Simulation summary

1. YAuNiGe$_{2}$ (I$\bar{4}$m2): r2SCAN meta-GGA DOS within ~0.2 eV of E$_{F}$ 0.394 states/eV per atom, Drude plasma energy ħω_p averaged over directions 4.994 eV, free-carrier plasma energy in the ab plane 4.399 eV, Drude ħω_p (c-axis component) 6.008 eV, ρ × λ (directional average) 13.36 10⁻¹⁶ Ω m², (ρλ)_ab 16.75 10⁻¹⁶ Ω m²
2. Ru$_{7}$Pt (P$\bar{6}$m2): HSEsol+SOC DOS within ~0.2 eV of E$_{F}$ 0.690 states/eV per atom
3. ScMnPb (P63/mmc): r2SCAN meta-GGA DOS within ~0.2 eV of E$_{F}$ 0.875 states/eV per atom, spin polarization near the Fermi level -47.17 %, largest atomic spin magnetic moment 3.957 μB
4. ScTe (P$\bar{6}$m2): GGA-PBEsol DOS within ~0.2 eV of E$_{F}$ 1.314 states/eV per atom, mean carrier speed at the Fermi energy 2.607 10⁵ m/s, Hill shear modulus 46.38 GPa, modulus of elasticity (Hill average) 114.2 GPa, second-order elastic constant C$_{11}$ 107.0 GPa, second-order elastic constant C$_{12}$ 40.15 GPa
5. NbZn2 (I4/mmm): WC DOS within ~0.2 eV of E$_{F}$ 0.305 states/eV per atom, mean carrier speed at the Fermi energy 6.595 10⁵ m/s
6. 1T-NbSe$_{2}$, ε_[11$\bar{2}$0] = +1.2%, uniaxial: mBEEF DOS within ~0.2 eV of E$_{F}$ 0.612 states/eV per atom, mean carrier speed at the Fermi energy 4.444 10⁵ m/s
7. In$_{2}$SnC (P6$_{3}$/mmc): HSE06 hybrid DFT DOS within ~0.2 eV of E$_{F}$ 0.208 states/eV per atom
8. Ir$_{8}$In (I4/mmm), (110) slab, d$_{slab}$ = 11.6 Å: WC DOS within ~0.2 eV of E$_{F}$ 1.234 states/eV per atom
9. Na$_{2}$FeO$_{2}$ (P$\bar{3}$m1): r2SCAN meta-GGA (remark: not the ground state) DOS within ~0.2 eV of E$_{F}$ 0.386 states/eV per atom, spin polarization near the Fermi level -79.97 %, largest atomic spin magnetic moment 3.971 μB
10. Sn$_{2}$BiSbS$_{5}$ (R3m): vdW-DF-cx DOS within ~0.2 eV of E$_{F}$ 0.139 states/eV per atom
11. PtRh$_{3}$ (Cmmm), fixed PtPd$_{3}$ cell: GGA-PBEsol DOS within ~0.2 eV of E$_{F}$ 1.649 states/eV per atom, mean carrier speed at the Fermi energy 3.787 10⁵ m/s
12. cubic perovskite BaMoO$_{3}$, +3.6% equibiaxial strain in (001), other strain components zero: LDA (VWN) DOS within ~0.2 eV of E$_{F}$ 0.432 states/eV per atom
13. La$_{2}$Zn$_{2}$Sn (Immm): HSE06 hybrid DFT DOS within ~0.2 eV of E$_{F}$ 0.768 states/eV per atom
14. Pd3In (Pm-3m), +1.2% biaxial strain in the (110) plane: HSE06 hybrid DFT DOS within ~0.2 eV of E$_{F}$ 0.419 states/eV per atom, mean carrier speed at the Fermi energy 6.451 10⁵ m/s
15. SrAgGaGe$_{2}$ (I$\bar{4}$m2): optB86b-vdW DOS within ~0.2 eV of E$_{F}$ 0.304 states/eV per atom
16. InGa3N3Sb (P3m1): r2SCAN+SOC DOS within ~0.2 eV of E$_{F}$ 0.135 states/eV per atom
17. Pt$_{2}$CuAl (P2/m), ε_[001] = +2%, uniaxial: v2-sregTM DOS within ~0.2 eV of E$_{F}$ 0.472 states/eV per atom, mean carrier speed at the Fermi energy 5.220 10⁵ m/s
18. P2Te (P21/m): DFT-LDA DOS within ~0.2 eV of E$_{F}$ 0.079 states/eV per atom
19. NpAsTe (P4/nmm), +3% axial strain along [001] at fixed cross-section: HSE06 hybrid DFT DOS within ~0.2 eV of E$_{F}$ 0.716 states/eV per atom, spin polarization near the Fermi level 81.33 %, largest atomic spin magnetic moment 3.371 μB
20. SrPd$_{2}$Ge$_{2}$ (I4/mmm): r2SCAN+SOC DOS within ~0.2 eV of E$_{F}$ 0.522 states/eV per atom
21. NbNi (Pmma): HSE06 hybrid DFT DOS within ~0.2 eV of E$_{F}$ 0.726 states/eV per atom, mean carrier speed at the Fermi energy 4.012 10⁵ m/s
22. SrCaAg$_{2}$ (Amm2): SCAN DOS within ~0.2 eV of E$_{F}$ 0.571 states/eV per atom, mean carrier speed at the Fermi energy 5.498 10⁵ m/s
23. TaCo2Ni (I-4m2), +3% shear strain between [100] and [001]: WC DOS within ~0.2 eV of E$_{F}$ 0.873 states/eV per atom, mean carrier speed at the Fermi energy 2.235 10⁵ m/s, spin polarization near the Fermi level -50.98 %, largest atomic spin magnetic moment 0.925 μB
24. V$_{3}$Mo$_{2}$Rh (P4/mmm), fixed Ta$_{3}$Mo$_{2}$Rh cell: GGA-PBEsol DOS within ~0.2 eV of E$_{F}$ 0.947 states/eV per atom, Drude plasma energy ħω_p averaged over directions 3.459 eV, free-carrier plasma energy in the ab plane 3.644 eV, Drude ħω_p (c-axis component) 3.054 eV, ρ × λ (directional average) 13.25 10⁻¹⁶ Ω m², (ρλ)_ab 11.60 10⁻¹⁶ Ω m²
25. Cd$_{4}$Pt$_{2}$InAl (P$\bar{6}$m2), fixed Mg$_{4}$Pt$_{2}$InAl cell: r2SCAN meta-GGA DOS within ~0.2 eV of E$_{F}$ 0.224 states/eV per atom
26. RuCuAl4 (P4/nbm), (101) surface, 11.7 Å film: GGA-PBEsol DOS within ~0.2 eV of E$_{F}$ 0.443 states/eV per atom
27. Nb$_{2}$WS$_{6}$ (C2/m), sheet, 1 layer thick: DFT-LDA (remark: doubtful) DOS within ~0.2 eV of E$_{F}$ 0.369 states/eV per atom
28. HfZrMn4 (F-43m), +0.5% uniaxial strain along [110]: HSE06 hybrid DFT DOS within ~0.2 eV of E$_{F}$ 0.679 states/eV per atom, spin polarization near the Fermi level -39.20 %, largest atomic spin magnetic moment 3.825 μB
29. Sc$_{2}$Co$_{4}$MgZn (Amm2): r2SCAN meta-GGA DOS within ~0.2 eV of E$_{F}$ 0.588 states/eV per atom
30. LaRe$_{2}$B$_{2}$ (I4/mmm): SCAN DOS within ~0.2 eV of E$_{F}$ 0.429 states/eV per atom
31. Cu2GeTe3 (Imm2), -2.25% uniaxial strain along [001]: optB86b-vdW DOS within ~0.2 eV of E$_{F}$ 0.187 states/eV per atom
32. Ca$_{2}$Rh (Fm$\bar{3}$m): DFT-LDA DOS within ~0.2 eV of E$_{F}$ 0.793 states/eV per atom, mean carrier speed at the Fermi energy 3.831 10⁵ m/s